Ag5Au2 (I4/mmm), -2% biaxial strain in the (100) plane by HSE06 -> avg. in-plane stress (+ = tension) -4.099 GPa
HgAsSb (P3m1, trigonal), +2% biaxial strain in the (0001) plane by MS2 -> avg. in-plane stress (+ = tension) -0.018 GPa